CaMg2MnSe4 (I4/mmm) by r²SCAN -> vibrational entropy (50 K) 31.2 J/(mol K), vibrational entropy (100 K) 103.2 J/(mol K), vibrational entropy (200 K) 216.0 J/(mol K), vibrational entropy (298 K) 289.6 J/(mol K), vibrational entropy (600 K) 425.6 J/(mol K), vibrational entropy (1000 K) 527.2 J/(mol K)
Ba₂Au₄InAl₃ (P4̄m2) by r²SCAN -> energy above hull 62 meV/atom, cohesive energy 3.73 eV/atom, states at Fermi level 0.58 per eV per atom, unenhanced Sommerfeld coefficient 13.6 mJ/(mol K²), density 8.86 g/cm³, formation energy with spin-orbit coupling -0.658 eV/atom
NaPu₂F₆ (I4/mmm) by r²SCAN -> energy above hull 22 meV/atom, cohesive energy 5.17 eV/atom, states at Fermi level 0.63 per eV per atom, unenhanced Sommerfeld coefficient 13.41 mJ/(mol K²), density 7.52 g/cm³, formation energy with spin-orbit coupling -3.684 eV/atom
Pt₂Sn₃ (P6₃/mmc) by r²SCAN -> isochoric heat capacity (50 K) 58.5 J/(mol K), isochoric heat capacity (100 K) 98.5 J/(mol K), isochoric heat capacity (200 K) 117.0 J/(mol K), isochoric heat capacity (298 K) 121.0 J/(mol K), isochoric heat capacity (600 K) 124.0 J/(mol K), isochoric heat capacity (1000 K) 124.5 J/(mol K)
BaAu₂SiSe₄ (I222) by r2SCAN+rVV10, harmonic, at constant volume -> harmonic heat capacity at 298 K by r2SCAN 188.0 J/(mol K)
CoRh₂IrAl₄ (R3̄m) by r²SCAN -> energy above hull 22 meV/atom, cohesive energy 5.61 eV/atom, states at Fermi level 0.28 per eV per atom, unenhanced Sommerfeld coefficient 5.28 mJ/(mol K²), density 9.06 g/cm³, formation energy with spin-orbit coupling -0.960 eV/atom
In2SeS (R3m) by PET-OMAD-S (machine-learned potential) -> lowest optical phonon at the zone centre (negative if imaginary) 53.46 cm⁻¹, mean linear thermal expansion coefficient at 300 K 15.39 10⁻⁶/K, mean Grüneisen parameter at 300 K 1.213, heat capacity at constant pressure at 300 K 98.16 J/(mol K), entropy at 298.15 K 172.60 J/(mol K)
Cr₄Cu₂CN (Pmm2) by PBEsol+DMFT -> electronic heat capacity coefficient γ 23.000 mJ/(mol K²)